Simulation summary

At the r2SCAN meta-GGA level, Zr6IrBi2 (P-62m, hexagonal) (remark: metallic, and in good metals electrons carry most of the heat) shows a B/G ratio of 1.91, a speed of longitudinal sound waves of 4.60 km/s, a transverse acoustic velocity of 2.55 km/s, an average speed of sound of 2.84 km/s, a Debye temperature of 299 K and a glass limit of κ_lat of 0.67 W/mK.
At the r²SCAN+rVV10 level, PdGeSe3 (C2/m, monoclinic) shows a B/G ratio of 1.99, a speed of longitudinal sound waves of 2.81 km/s, a transverse acoustic velocity of 1.54 km/s, an average speed of sound of 1.72 km/s, a Debye temperature of 177 K and a glass limit of κ_lat of 0.39 W/mK.
At the r2SCAN meta-GGA level, BaCa2 (Immm, orthorhombic) (remark: metallic, and in good metals electrons carry most of the heat) shows a B/G ratio of 1.90, a speed of longitudinal sound waves of 3.04 km/s, a transverse acoustic velocity of 1.69 km/s, an average speed of sound of 1.88 km/s, a Debye temperature of 152 K and a glass limit of κ_lat of 0.26 W/mK.
At the r2SCAN meta-GGA level, MnPtZn2 (Pmmn) (remark: metallic, and in good metals electrons carry most of the heat) shows a B/G ratio of 2.53, a speed of longitudinal sound waves of 4.39 km/s, a transverse acoustic velocity of 2.23 km/s, an average speed of sound of 2.50 km/s, a Debye temperature of 308 K and a glass limit of κ_lat of 0.84 W/mK.
According to r²SCAN+U, LiMoO2 (R-3m) has a B/G ratio of 2.77, a speed of longitudinal sound waves of 5.21 km/s, a transverse acoustic velocity of 2.57 km/s, an average speed of sound of 2.89 km/s, a Debye temperature of 397 K and a glass limit of κ_lat of 1.2 W/mK.
At the r2SCAN meta-GGA level, CaPt3As (P4/nmm, tetragonal) (remark: metallic, and in good metals electrons carry most of the heat) shows a B/G ratio of 2.57, a speed of longitudinal sound waves of 4.14 km/s, a transverse acoustic velocity of 2.09 km/s, an average speed of sound of 2.35 km/s, a Debye temperature of 264 K and a glass limit of κ_lat of 0.66 W/mK.
According to r²SCAN+U, FeSb2O6 (P4_2/mnm, tetragonal) has a B/G ratio of 2.00, a speed of longitudinal sound waves of 7.18 km/s, a transverse acoustic velocity of 3.93 km/s, an average speed of sound of 4.38 km/s, a Debye temperature of 579 K and a glass limit of κ_lat of 1.6 W/mK.
At the r2SCAN meta-GGA level, shandite Ni3Pb2S2 (remark: metallic, and in good metals electrons carry most of the heat) shows a B/G ratio of 2.51, a speed of longitudinal sound waves of 3.47 km/s, a transverse acoustic velocity of 1.77 km/s, an average speed of sound of 1.98 km/s, a Debye temperature of 226 K and a glass limit of κ_lat of 0.57 W/mK.